| formula | symmetry | case | theory | remark | result |
|---|---|---|---|---|---|
| Ba3CaRu2O9 | P-3m1 | - | r2SCAN meta-GGA | without LO-TO splitting | highest zone-center phonon frequency 778 cm⁻¹ |
| Pt7Cu | Fm-3m | +3% biaxial strain in the (001) plane, other dimensions held | rMS-RPBEl | - | density of states within about 0.2 eV of the Fermi level 1.328 states/eV per atom |
| TaNb₂W₅ | #139 | - | r2SCAN meta-GGA | - | width of hyperbolic range 0.00 eV; mean interband ε2 from 800 to 2500 nm 30 |
| YAgS2 | P3m1 | - | r2SCAN meta-GGA | - | bulk over shear modulus 3.92; longitudinal sound speed 4.36 km/s; transverse sound speed 1.90 km/s; mean sound speed 2.15 km/s; Debye temperature 224 K; minimum lattice thermal conductivity 0.56 W/(m K) |
| breathing pyrochlore LiInCr₄S₈ | - | - | r2SCAN meta-GGA | - | lowest optical vibration 112 cm⁻¹ |
| Zn₃ScGaO₆ | #160 | - | r2SCAN meta-GGA | - | rms displacement along one axis at 298 K (Zn) 0.082 Å; rms displacement along one axis at 298 K (Sc) 0.070 Å; rms displacement along one axis at 298 K (Ga) 0.068 Å; rms displacement along one axis at 298 K (O) 0.077 Å |
| InAsO₄ | #62 | - | r2SCAN meta-GGA | - | energy above hull 7 meV/atom; cohesive energy 4.36 eV/atom; density 5.25 g/cm³ |
| Rb₃KNa₂Bi₂ | #156 | - | r²SCAN+rVV10 | - | computed band gap 0.31 eV |